Computed values

Crystal  Space group  System  lab value  Method  Result
Ti$_2$Pt$_2$Au$_2$InAl  #115  lattice fixed to that of Ti$_2$Pt$_2$Cu$_2$InAl  -  MACE-MPA-0 (machine-learned potential)  softest optical mode frequency at q = 0 (negative if unstable) 27.40 cm⁻¹
barium hexafluoroplumbate  #166  lattice fixed to that of BaMoF$_6$  -  PBEsol  softest optical mode frequency at q = 0 (negative if unstable) -83.49 cm⁻¹
NiAu$_2$Zn  #123  -  -  MACE-MPA-0 (machine-learned potential)  softest optical mode frequency at q = 0 (negative if unstable) 63.34 cm⁻¹
MoPt$_8$  #139  -  -  GFN1-xTB (tight binding)  softest optical mode frequency at q = 0 (negative if unstable) -56.15 cm⁻¹
Au$_2$InGaS$_4$  #82  lattice fixed to that of Ag$_2$InGaS$_4$  -  r²SCAN  softest optical mode frequency at q = 0 (negative if unstable) -49.39 cm⁻¹
SrCo$_2$As$_2$  #139  -  -  r²SCAN  softest optical mode frequency at q = 0 (negative if unstable) 112.2 cm⁻¹
CsCdZn$_3$As$_3$  #25  -  -  PBEsol  softest optical mode frequency at q = 0 (negative if unstable) -48.69 cm⁻¹; reflectance (589 nm) 44.85 %; real refractive index (589 nm) 4.646; extinction coefficient κ (λ = 589 nm) 1.349; real refractive index (193 nm) 0.855; extinction coefficient κ (λ = 193 nm) 1.986
YZnGa  #186  pressurized to 4 GPa  -  HISS  softest optical mode frequency at q = 0 (negative if unstable) 124.1 cm⁻¹
Co$_6$Zn$_3$Si$_2$Ge  #65  -  -  PBEsol  softest optical mode frequency at q = 0 (negative if unstable) 132.0 cm⁻¹
Cd$_2$MgSeTe$_2$  #5  -  -  r²SCAN  softest optical mode frequency at q = 0 (negative if unstable) 25.88 cm⁻¹; average lattice thermal conductivity at room temperature 0.889 W m⁻¹ K⁻¹; mean κ$_{lat}$ of the monoisotopic crystal at room temperature 0.892 W m⁻¹ K⁻¹
Al4CO4  Cmc21  +0.5% biaxial strain in the (001) plane  unstrained Al4CO4 (orthorhombic): refractive index 2.01 (at 589 nm, greatest principal value)  r²SCAN  softest optical mode frequency at q = 0 (negative if unstable) 159.5 cm⁻¹; ε$_∞$ (isotropic average) 3.147; direction-averaged n(0) 1.774
MgCdO$_2$  #166  -  -  LDA+U  softest optical mode frequency at q = 0 (negative if unstable) 162.5 cm⁻¹; ε$_∞$ (isotropic average) 4.577; direction-averaged n(0) 2.139; extraordinary minus ordinary refractive index 0.047
CeSnO$_4$  #123  biaxially strained by -4.5% in the (001) plane  -  HISS  softest optical mode frequency at q = 0 (negative if unstable) -332.5 cm⁻¹
TiTa$_2$W$_3$  #123  -  -  PBEsol  softest optical mode frequency at q = 0 (negative if unstable) 64.25 cm⁻¹
MgPt2In  Pmm2  -  -  r²SCAN  softest optical mode frequency at q = 0 (negative if unstable) 32.77 cm⁻¹
PtSiS  #29  -  -  PBEsol  softest optical mode frequency at q = 0 (negative if unstable) 117.0 cm⁻¹; average lattice thermal conductivity at room temperature 35.81 W m⁻¹ K⁻¹; mean κ$_{lat}$ of the monoisotopic crystal at room temperature 36.72 W m⁻¹ K⁻¹
Li$_5$Zn$_4$  #164  -  -  PBEsol  softest optical mode frequency at q = 0 (negative if unstable) 75.01 cm⁻¹; phonon-limited basal-plane resistivity at room temperature 9.637 μΩ·cm; phonon-limited resistivity along the c axis at room temperature 15.64 μΩ·cm; λ 0.455; electronic mean free path ℓ at room temperature 9.183 nm
Cd$_2$ZnTe$_3$  #156  biaxially strained by +0.5% in the (0001) plane  -  SevenNet-0 (machine-learned potential)  softest optical mode frequency at q = 0 (negative if unstable) 27.78 cm⁻¹
Au$_2$CdGeS$_3$Se  #8  -  -  SevenNet-0 (machine-learned potential)  softest optical mode frequency at q = 0 (negative if unstable) 26.52 cm⁻¹
L12-ordered NiPt$_3$  -  -  -  r²SCAN  softest optical mode frequency at q = 0 (negative if unstable) 118.8 cm⁻¹
barium antimonate  #55  -  -  N12  softest optical mode frequency at q = 0 (negative if unstable) 66.66 cm⁻¹
CaZn2SnSi  I-4m2  -  -  PBEsol  softest optical mode frequency at q = 0 (negative if unstable) 21.27 cm⁻¹
Ti$_3$Co$_{13}$  #187  -  -  EAM (force field)  softest optical mode frequency at q = 0 (negative if unstable) 87.21 cm⁻¹
Ag$_3$CuCl$_4$  #121  -  -  MACE-MPA-0 (machine-learned potential)  softest optical mode frequency at q = 0 (negative if unstable) 32.28 cm⁻¹